Calculated properties

At the r²SCAN+rVV10 level, IrLa6Rh2Te3 (C2/m, No. 12) shows a total DOS at the Fermi energy calculated with SOC of 0.62 per eV per atom.

According to r²SCAN, Nb3GaCN (P-3m1) has an interband contribution to ε2 at 0.5 eV of 64, an interband contribution to ε2 at 0.75 eV of 56, an interband contribution to ε2 at 1 eV of 36, an interband contribution to ε2 at 1.25 eV of 30, an interband contribution to ε2 at 1.5 eV of 38 and an interband contribution to ε2 at 2 eV of 32.

According to r²SCAN+rVV10, BiInLaSn (Pmmm, No. 47) has a reflectance (λ = 450 nm) of 60 %, a reflectance (λ = 550 nm) of 66 %, a reflectance (λ = 633 nm) of 69 % and a reflectance (λ = 650 nm) of 70 %.

According to r²SCAN with HSE06 band edges, N_O in B5NaO9Pb (P21/c, No. 14) (4e site (0.43, 0.63, 0.73)) has an unpaired electron count at charge +3 of 0.00, an unpaired electron count at charge +2 of 1, an unpaired electron count at charge +1 of 0.00, an unpaired electron count at charge 0 of 1 and an unpaired electron count at charge -1 of 0.00.

At the r²SCAN level, C7Si4Zr3 (R3m, No. 160) shows a min. optical phonon freq. at Γ (imag. as negative) of -43.83 cm-1.

At the HSE level, the tetragonal scheelite bismuth vanadate (101) surface (I41/a, No. 88) (Bi termination above O, from the bulk band edges) shows a surface ionization potential of 6.55 eV.

According to r²SCAN, CoSc4 (I41/amd, No. 141) has a Sc 3d electron count per atom (filled states) of 1.9, an occupied Sc 3d band center relative to the Fermi level of -1.31 eV, a Co 3d electron count per atom (filled states) of 8.0 and an occupied Co 3d band center relative to the Fermi level of -2.05 eV.

At the r²SCAN with HSE06 band edges level, Nd_Ga in huntite-type neodymium gallium borate shows a zero-phonon line for electron capture in charge state +1 of 5.52 eV, a relaxation energy for electron capture in charge state +1 of 1.53 eV, an average phonon energy ⟨ħω⟩ for electron trapping at a defect of charge +1 of 81 meV, a lower bound to the Huang-Rhys S factor for electron capture at a centre in charge state +1 of 18.9, a classical energy barrier to non-radiative electron capture by the defect in charge state +1 of 2.61 eV and a luminescence peak if a centre of charge +1 captures an electron radiatively of 4.00 eV.